BaRhBi2 (Cmcm)
functional: DFT (PBEsol)
net magnetic moment: 0.00 μB/formula unit

monoclinic B₂Pd₅ (C2/c, No. 15)
functional: DFT (r2SCAN)
total spin moment: 0.00 μB/formula unit

orthorhombic As₄CaFe₄Sr (Cmmm, No. 65)
functional: DFT (r2SCAN)
total spin moment per formula unit: 0.00 μB

rhombohedral BaO₂Sr (R3̄m, No. 166)
functional: DFT (r2SCAN)
magnetic moment per formula unit: 0.00 μB